{"compound": "CuBeGaSe₃", "space_group": "Cm", "method": "DFT-r2SCAN", "elastic constant (C46) [GPa]": -10.1}
{"compound": "Hf₂ZrPd₄P₄", "space_group": "Pm", "method": "DFT-r2SCAN", "elastic constant (C46) [GPa]": -1.3}
{"compound": "Sr₂Ga₃Al", "space_group": "P-6m2", "method": "DFT-r2SCAN", "elastic constant (C11) [GPa]": 113, "elastic constant (C12) [GPa]": 29.3, "elastic constant (C13) [GPa]": 17.0, "elastic constant (C33) [GPa]": 74.5, "elastic constant (C44) [GPa]": 28.6}
{"compound": "C₄H₁₂O₃P₂", "space_group": "C2/c", "method": "r2SCAN+rVV10", "elastic constant (C44) [GPa]": 8.5, "elastic constant (C55) [GPa]": 10.3, "elastic constant (C66) [GPa]": 6.5, "elastic constant (C15) [GPa]": 0.1, "elastic constant (C25) [GPa]": -2.6, "elastic constant (C35) [GPa]": -5.4}
{"compound": "ZnMnGa₄S₈", "space_group": "C2", "method": "r2SCAN and HSE06", "elastic constant (C44) [GPa]": 40.3, "elastic constant (C55) [GPa]": 17.9, "elastic constant (C66) [GPa]": 40.6, "elastic constant (C15) [GPa]": 1.7, "elastic constant (C25) [GPa]": 0.1, "elastic constant (C35) [GPa]": -1.7}
{"compound": "Sr₄In₃", "space_group": "R-3", "method": "DFT-r2SCAN", "elastic constant (C11) [GPa]": 51.8, "elastic constant (C12) [GPa]": 18.3, "elastic constant (C13) [GPa]": 12.8, "elastic constant (C33) [GPa]": 56.0, "elastic constant (C44) [GPa]": 15.6, "elastic constant (C14) [GPa]": -2.3}
{"compound": "TiV₅C₄", "space_group": "C2/m", "method": "DFT-r2SCAN", "elastic constant (C44) [GPa]": 150, "elastic constant (C55) [GPa]": 59.7, "elastic constant (C66) [GPa]": 126, "elastic constant (C15) [GPa]": -35.4, "elastic constant (C35) [GPa]": 6.9}
{"compound": "Nb₃V₂W₂", "space_group": "C2/m", "method": "DFT-r2SCAN", "elastic constant (C44) [GPa]": 26.5, "elastic constant (C55) [GPa]": 47.6, "elastic constant (C66) [GPa]": 35.8, "elastic constant (C15) [GPa]": -15.2, "elastic constant (C25) [GPa]": -1.6, "elastic constant (C35) [GPa]": 19.4}
{"compound": "Ag₃SF", "space_group": "R3", "method": "DFT-r2SCAN", "elastic constant (C15) [GPa]": 1.4}
{"compound": "Y₂Fe₇", "space_group": "R-3m", "method": "DFT-r2SCAN", "elastic constant (C11) [GPa]": 178, "elastic constant (C12) [GPa]": 66.4, "elastic constant (C13) [GPa]": 70.4, "elastic constant (C33) [GPa]": 214, "elastic constant (C44) [GPa]": 48.2, "elastic constant (C14) [GPa]": 3.1}
{"compound": "CrZrSe₄", "space_group": "P2/m", "method": "r2SCAN+rVV10", "elastic constant (C46) [GPa]": 4.7}
{"compound": "Sr5LaTe6", "space_group": "C2/m", "method": "r2SCAN+rVV10", "elastic constant (C46) [GPa]": 13.8}
{"compound": "K2Ag2ZrSe4", "space_group": "C222", "method": "r2SCAN+rVV10", "elastic constant (C44) [GPa]": 3.7, "elastic constant (C55) [GPa]": 13.4, "elastic constant (C66) [GPa]": 5.7}
{"compound": "CaCu₂F₉", "space_group": "P321", "method": "DFT-r2SCAN", "elastic constant (C11) [GPa]": 47.9, "elastic constant (C12) [GPa]": 8.4, "elastic constant (C13) [GPa]": 25.3, "elastic constant (C33) [GPa]": 98.2, "elastic constant (C44) [GPa]": 33.1, "elastic constant (C14) [GPa]": -13.7}
{"compound": "NiPt₅", "space_group": "C2/m", "method": "DFT-r2SCAN", "elastic constant (C11) [GPa]": 312, "elastic constant (C12) [GPa]": 194, "elastic constant (C13) [GPa]": 208, "elastic constant (C22) [GPa]": 388, "elastic constant (C23) [GPa]": 172, "elastic constant (C33) [GPa]": 376}
{"compound": "LiCo2Ge", "space_group": "Fm-3m", "method": "DFT-r2SCAN", "elastic constant (C11) [GPa]": 233, "elastic constant (C12) [GPa]": 79.4, "elastic constant (C44) [GPa]": 130}
{"compound": "SrAg₂AsS₄", "space_group": "I222", "method": "DFT-r2SCAN", "remark": "elastically unstable", "elastic constant (C11) [GPa]": 87.9, "elastic constant (C12) [GPa]": 41.1, "elastic constant (C13) [GPa]": 33.6, "elastic constant (C22) [GPa]": 52.8, "elastic constant (C23) [GPa]": 29.0, "elastic constant (C33) [GPa]": 53.2}
{"compound": "LaZrNbN₃", "space_group": "P2₁/m", "method": "DFT-r2SCAN", "elastic constant (C46) [GPa]": -8.0}
{"compound": "SrPd₂Al₈", "space_group": "C2/m", "method": "DFT-r2SCAN", "elastic constant (C46) [GPa]": -20.1}
{"compound": "NaScCl₄", "space_group": "Pbcn", "method": "r2SCAN+rVV10", "elastic constant (C44) [GPa]": 12.7, "elastic constant (C55) [GPa]": 14.1, "elastic constant (C66) [GPa]": 8.0}
{"compound": "La3Rh2PdSn3", "space_group": "P-62m", "method": "DFT-r2SCAN", "elastic constant (C11) [GPa]": 138, "elastic constant (C12) [GPa]": 68.7, "elastic constant (C13) [GPa]": 74.7, "elastic constant (C33) [GPa]": 154, "elastic constant (C44) [GPa]": 46.6}
{"compound": "Al₂P₂Se₆", "space_group": "R3", "method": "r2SCAN+rVV10", "elastic constant (C11) [GPa]": 81.8, "elastic constant (C12) [GPa]": 66.6, "elastic constant (C13) [GPa]": 6.7, "elastic constant (C33) [GPa]": 31.9, "elastic constant (C44) [GPa]": 6.9, "elastic constant (C14) [GPa]": 1.3}
{"compound": "TlPbAs₃S₆", "space_group": "Fdd2", "method": "DFT-r2SCAN", "elastic constant (C44) [GPa]": 7.1, "elastic constant (C55) [GPa]": 8.8, "elastic constant (C66) [GPa]": 14.8}
{"compound": "Y₅PtBi₂", "space_group": "Pnma", "method": "r2SCAN+rVV10", "elastic constant (C44) [GPa]": 52.2, "elastic constant (C55) [GPa]": 28.4, "elastic constant (C66) [GPa]": 42.2}